DFT results

[SevenNet-0 (machine-learned potential)] tetragonal SrYGa₄ [No. 119]: K0 = 52 GPa
[r2SCAN+U shifted to the HSE06 gap] monoclinic MnGa₂O₄ [No. 12]: long-wavelength refractive index = 1.92, ion-clamped dielectric constant = 3.68, refractive index at 589 nm = 1.95, long-wavelength Δn = 0.023, birefringence Δn at 589 nm = 0.023, Abbe value = 37
[WC] BaZn2 [Imma]: density of electronic states g(E) within roughly 0.4 eV on either side of the Fermi level = 0.687 states/eV per atom
[HSE06 + SOC] monoclinic Cu2SiS3 [Cc], electrons: thermopower at room temperature for a doping level of 1e+18 cm⁻³ = -347 μV K⁻¹, thermopower at room temperature for a doping level of 1e+19 cm⁻³ = -174 μV K⁻¹, thermopower at room temperature for a doping level of 1e+20 cm⁻³ = -115 μV K⁻¹, thermopower at room temperature for a doping level of 1e+21 cm⁻³ = -72 μV K⁻¹
[r2SCAN with HSE06 band edges] O-terminated diamond(111) contacted by Nb₂AlC (remark: this method failed its lab check): electron barrier height = 3.81 eV, hole barrier height = 1.49 eV
[sX-LDA] orthorhombic InGaPSb(100) [No. 25], 6.3-Å-thick slab (remark: doubtful: the gap is so narrow that the bands may be crossed or inverted): theoretical direct gap Eg,dir = 0.434 eV
[r2SCAN+rVV10] monoclinic TeSe₂ [No. 5], 600 K: upper cut-off frequency enclosing 50% of the integrated spectral thermal conductivity κ(ω) = 35 cm^-1, upper cut-off frequency enclosing 90% of the integrated spectral thermal conductivity κ(ω) = 66 cm^-1
[r2SCAN] tetragonal NbNiRuGa [No. 119]: electric field gradient Vzz at Ga = 3.34 ×10²¹ V/m², (Vxx − Vyy)/Vzz at the Ga site = 0.00, Ga quadrupolar coupling constant CQ (absolute value) = 13.8 MHz, highest pure quadrupole resonance frequency of gallium = 6.90 MHz
[r2SCAN] cubic CrMnNiGa [No. 216]: real dielectric function ε1(633 nm) = 3.8, imaginary part of the dielectric constant at a wavelength of 633 nm = 17
[optB86b-vdW] CeAl2 [Fd-3m]: elastic stiffness c33 = 160 GPa, elastic stiffness c44 = 41.0 GPa, elastic stiffness c66 = 41.0 GPa
[r2SCAN] tetragonal Li₂BeCl₄ [No. 122]: V/N = 20 Å³ per atom
[r2SCAN] moganite-type AlPO₄, 600 K: phonon frequency below which 50% of the heat is carried for a grain size of 100 nm = 69 cm^-1